Computed values

* bismuth triborate (#33): r²SCAN magnetic moment 0.00 μB/formula unit
* Ta3VMn4Co8 (Pm-3m): rMS-RPBEl (remark: another spin order may be lower) total spin moment per formula unit 24.02 μB
* K2SbF5 (Cmcm): PBE total magnetic moment 0.00 μB per formula unit
* Fe3 Mn3 Si2 (#187): r²SCAN (remark: another spin order may be lower) total moment μ_tot 12.49 μB per formula unit
* Al2 Co1 Mn1 (#139): r²SCAN total magnetic moment per formula unit 0.00 μB
* TaCrMoC3 (P3m1): PBE (remark: another spin order may be lower) total moment μ_tot 1.65 μB per formula unit
* Ag1 P2 Se6 V1 (#5): r²SCAN+D3(BJ) magnetic moment 2.0 μB per formula unit
* 1T-manganese diselenide: rVV10 net magnetic moment 2.88 μB per formula unit
* Hf1 S2 Se2 V1 (#12): LDA (remark: another spin order may be lower) net moment 1.03 μB/formula unit
* Eu2H3F (P-3m1): WC (remark: another spin order may be lower) total magnetic moment 14.00 μB/formula unit
* TiV5 (C2/m): r²SCAN total magnetic moment per formula unit 0.00 μB
* delafossite silver aluminate (#166): r²SCAN magnetic moment 0.00 μB/formula unit
* Co1 Ni2 Pd1 Sc4 (#166): r²SCAN total spin moment 0.00 μB/formula unit
* RuTcI4Cl2 (C2/m): HSE06+D3 net magnetisation per formula unit 0.00 Bohr magnetons
* manganese gallium nitride (#221): r²SCAN net magnetic moment 8.53 μB per formula unit
* Al3 Ga2 Li5 O10 (#12): r²SCAN total magnetic moment 0.00 μB per formula unit
* Ag1 Cu1 Ni1 (#156): RPBE total magnetic moment per formula unit 0.20 μB
* hafnon (hafnium silicate): r²SCAN magnetic moment 0.00 μB per formula unit
* Al2 Dy1 Si2 (#164): r²SCAN (remark: 4f moments left out) total moment μ_tot 0.00 μB per formula unit
* NaCHN4·H2O (#51): r²SCAN+rVV10 total magnetic moment 0.00 μB/formula unit
* Ni3 O4 Sr1 (#65): r²SCAN+rVV10 (remark: another spin order may be lower) total spin moment 2.0 μB/formula unit
* Mo2 S2 Se4 W1 (#187): r²SCAN+D4 magnetic moment 0.00 μB per formula unit
* Ga2 Mn1 Ni1 (#123): r²SCAN total magnetic moment 0.00 μB per formula unit
* Er1 Ge1 Ti1 (#129): PBEsol total magnetic moment 2.80 μB per formula unit
* zinc silicate (#122): r²SCAN+rVV10 total spin moment 0.00 μB per formula unit
* CuVS2 (P-3m1): PBEsol (remark: not the ground state) total spin moment 1.92 μB/formula unit
* Au1 K12 O48 Rb6 Tm5 V12 (#12): r²SCAN (remark: 4f moments left out) magnetic moment per formula unit 0.00 μB
* N2 O2 S4 (#2): r²SCAN+rVV10 magnetic moment 0.00 μB/formula unit
* MoCrO4 (Cmm2): r²SCAN total spin moment 0.00 μB/formula unit
* Au3 Cs2 K5 (#36): r²SCAN total spin moment 0.00 μB/formula unit
* iron(III) bromide (#148): r²SCAN+U net magnetisation per formula unit 0.00 Bohr magnetons
* Hg4 Mg2 Mn1 Te8 Zn1 (#121): r²SCAN+rVV10 (remark: another spin order may be lower) total spin moment 5.00 μB per formula unit